Computed values

Q: What does r2SCAN meta-GGA give for Pd4AgSb [C2/m]?
A: The avg. Im ε_inter for λ from 800 to 2500 nm is 39.

Q: What does r2SCAN meta-GGA give for La2PtCu3As4 [P-4m2]?
A: The avg. Im ε_inter for λ from 800 to 2500 nm is 23.

Task: estimate the r2SCAN meta-GGA result for TiNb₃In₂C₂ [P3m1].
Answer: avg. Im ε_inter for λ from 800 to 2500 nm 32

Task: estimate the r2SCAN+rVV10 result for Ti₃NbSe₈ [R3̄m].
Answer: avg. Im ε_inter for λ from 800 to 2500 nm 13

Task: estimate the r2SCAN meta-GGA result for Sr₂NiGe₃ [Fmmm].
Answer: avg. Im ε_inter for λ from 800 to 2500 nm 20

Q: What does r2SCAN meta-GGA give for Hf₂NbIn [P4/mmm]?
A: The avg. Im ε_inter for λ from 800 to 2500 nm is 24.